Calculated properties

Ta3SiS6 [No. 193]; HSE06; theoretical band gap with spin-orbit coupling: 0.00 eV
Ir2HfGa [No. 139]; r²SCAN; theoretical band gap with spin-orbit coupling: 0.00 eV
Zn8Ge8MoTe7O48 [P312]; r2SCANh; theoretical band gap with spin-orbit coupling: 3.85 eV; density: 6.19 g/cm³; energy above competing phases: 28 meV/atom
Zn8Te7S [P-42m]; HSE06; theoretical band gap with spin-orbit coupling: 1.94 eV
Ba2Pd6AuBi [No. 148]; HSE06; theoretical band gap with spin-orbit coupling: 0.00 eV
Cu3Ir4O12 [No. 204]; r²SCAN; theoretical band gap with spin-orbit coupling: 0.00 eV
Tl4Dy3TmS8 [No. 166]; HSE06 (remark: 4f levels left out); theoretical band gap with spin-orbit coupling: 1.84 eV
AuSb2S2 [No. 11]; HSE06; theoretical band gap with spin-orbit coupling: 0.00 eV
ScZr2Pt9 [No. 123]; r²SCAN; theoretical band gap with spin-orbit coupling: 0.00 eV
ordered Hf0.875Zr0.125O2 [No. 2]; HSE06; theoretical band gap with spin-orbit coupling: 5.59 eV
SrPdPtGe2 [No. 129]; r²SCAN; theoretical band gap with spin-orbit coupling: 0.00 eV
HfNi9Zn2 [No. 123]; r²SCAN; theoretical band gap with spin-orbit coupling: 0.00 eV